1. BeMgHgSe3 in No. 8: r2SCAN meta-GGA unit-cell volume 285.5 Å³, number of atoms in the cell 12